DFT results

At the PBEsol level, BaSrPtGa (R3m) (remark: doubtful) shows a phonon-limited basal-plane resistivity at 300 K of 53.48 μΩ-cm and an electron-phonon coupling strength λ of 0.478.